Simulation summary

compound & space group & method & remark & result \\
\hline
monoclinic La$_{12}$Cu$_{6}$O$_{25}$ & C2 & DFT (r2SCAN) & - & elastic constant C$_{46}$ -0.5 GPa \\
monoclinic TaW & P2$_{1}$/m & DFT (r2SCAN) & - & elastic constant C$_{46}$ 2.9 GPa \\
monoclinic Y$_{6}$ON$_{5}$ & C2/m & DFT (r2SCAN) & - & elastic constant C$_{46}$ 2.8 GPa \\
cubic LiGaRh$_{4}$O$_{8}$ & F$\bar{4}$3m & DFT (r2SCAN) & - & elastic constant C$_{11}$ 256 GPa; elastic constant C$_{12}$ 134 GPa; elastic constant C$_{44}$ 64.2 GPa \\
orthorhombic CaBi$_{2}$Ta$_{2}$O$_{9}$ & Cmc2$_{1}$ & DFT (r2SCAN) & - & elastic constant C$_{44}$ 78.4 GPa; elastic constant C$_{55}$ 52.4 GPa; elastic constant C$_{66}$ 74.7 GPa \\
Ta2V3Cr & R-3m & DFT (r2SCAN) & - & elastic constant C$_{11}$ 330 GPa; elastic constant C$_{12}$ 157 GPa; elastic constant C$_{13}$ 177 GPa; elastic constant C$_{33}$ 341 GPa; elastic constant C$_{44}$ 89.9 GPa; elastic constant C$_{14}$ 7.4 GPa \\
SrCaCo & C2/m & r²SCAN+rVV10 & - & elastic constant C$_{11}$ 31.9 GPa; elastic constant C$_{12}$ 5.3 GPa; elastic constant C$_{13}$ 14.6 GPa; elastic constant C$_{22}$ 65.6 GPa; elastic constant C$_{23}$ 10.4 GPa; elastic constant C$_{33}$ 20.1 GPa \\
rhombohedral Sc$_{2}$AlMoO$_{6}$ & R3 & r²SCAN+U & - & elastic constant C$_{15}$ -21.8 GPa \\
trigonal Ag$_{2}$Hf(PO$_{4}$)$_{2}$ & P$\bar{3}$ & DFT (r2SCAN) & - & elastic constant C$_{11}$ 108 GPa; elastic constant C$_{12}$ 31.5 GPa; elastic constant C$_{13}$ 68.9 GPa; elastic constant C$_{33}$ 138 GPa; elastic constant C$_{44}$ 7.5 GPa; elastic constant C$_{14}$ 2.3 GPa \\
monoclinic TiF$_{3}$ & C2/c & r²SCAN+U & - & elastic constant C$_{11}$ 38.8 GPa; elastic constant C$_{12}$ -22.1 GPa; elastic constant C$_{13}$ 19.6 GPa; elastic constant C$_{22}$ 54.6 GPa; elastic constant C$_{23}$ 19.0 GPa; elastic constant C$_{33}$ 78.8 GPa \\
triclinic ZnInAlTeSe$_{3}$ & P1 & r²SCAN+rVV10 & - & elastic constant C$_{24}$ -4.2 GPa; elastic constant C$_{25}$ 0.3 GPa; elastic constant C$_{26}$ 2.9 GPa; elastic constant C$_{34}$ -4.7 GPa; elastic constant C$_{35}$ -4.3 GPa; elastic constant C$_{36}$ 1.5 GPa \\
TbTaO4 & P2/c & DFT (r2SCAN) & - & elastic constant C$_{46}$ -5.5 GPa \\
orthorhombic TiO(IO$_{3}$)$_{2}$ & Cmc2$_{1}$ & r²SCAN+rVV10 and r²SCAN & - & elastic constant C$_{44}$ 39.0 GPa; elastic constant C$_{55}$ 46.6 GPa; elastic constant C$_{66}$ 38.5 GPa \\
monoclinic CaRu(PO$_{4}$)$_{2}$ & C2/m & DFT (r2SCAN) & - & elastic constant C$_{11}$ 126 GPa; elastic constant C$_{12}$ 57.7 GPa; elastic constant C$_{13}$ 40.3 GPa; elastic constant C$_{22}$ 244 GPa; elastic constant C$_{23}$ 85.2 GPa; elastic constant C$_{33}$ 119 GPa \\
Ca2CoTaO6 & P2_1/m, #11 & r²SCAN+U & - & elastic constant C$_{11}$ 269 GPa; elastic constant C$_{12}$ 104 GPa; elastic constant C$_{13}$ 119 GPa; elastic constant C$_{22}$ 334 GPa; elastic constant C$_{23}$ 108 GPa; elastic constant C$_{33}$ 282 GPa \\
triclinic Ta$_{2}$Nb$_{4}$W & P$\bar{1}$ & DFT (r2SCAN) & - & elastic constant C$_{24}$ -0.1 GPa; elastic constant C$_{25}$ -12.6 GPa; elastic constant C$_{26}$ 5.0 GPa; elastic constant C$_{34}$ 2.0 GPa; elastic constant C$_{35}$ 13.3 GPa; elastic constant C$_{36}$ -8.4 GPa \\
CsLi2(SH)3 & P21/m & DFT (r2SCAN) & - & elastic constant C$_{46}$ 2.6 GPa \\
hexagonal Na$_{6}$MnTe$_{4}$ & P6$_{3}$mc & r²SCAN+rVV10 & - & elastic constant C$_{11}$ 38.3 GPa; elastic constant C$_{12}$ 21.6 GPa; elastic constant C$_{13}$ 14.8 GPa; elastic constant C$_{33}$ 27.8 GPa; elastic constant C$_{44}$ 8.3 GPa \\
orthorhombic EuIrIn$_{4}$ & Cmcm & DFT (r2SCAN) & - & elastic constant C$_{44}$ 28.1 GPa; elastic constant C$_{55}$ 48.8 GPa; elastic constant C$_{66}$ 28.7 GPa \\
cubic RhPtAgSn & F$\bar{4}$3m & DFT (r2SCAN) & elastically unstable & elastic constant C$_{11}$ 96.2 GPa; elastic constant C$_{12}$ 219 GPa; elastic constant C$_{44}$ 72.4 GPa \\
monoclinic Pt$_{2}$SnGe$_{2}$ & C2/m & DFT (r2SCAN) & - & elastic constant C$_{46}$ 2.7 GPa \\
tetragonal La$_{2}$Pd$_{4}$Zn$_{3}$Al & P$\bar{4}$m2 & DFT (r2SCAN) & - & elastic constant C$_{11}$ 116 GPa; elastic constant C$_{12}$ 81.0 GPa; elastic constant C$_{13}$ 97.3 GPa; elastic constant C$_{33}$ 128 GPa; elastic constant C$_{44}$ 25.7 GPa; elastic constant C$_{66}$ 6.7 GPa \\
InCr2S4 & Fd-3m & DFT (r2SCAN) & - & elastic constant C$_{11}$ 96.9 GPa; elastic constant C$_{12}$ 75.9 GPa; elastic constant C$_{44}$ 38.2 GPa \\
orthorhombic Rb$_{2}$NiAs$_{2}$ & Cmcm & r²SCAN+rVV10 & - & elastic constant C$_{44}$ 17.8 GPa; elastic constant C$_{55}$ 12.4 GPa; elastic constant C$_{66}$ 16.1 GPa \\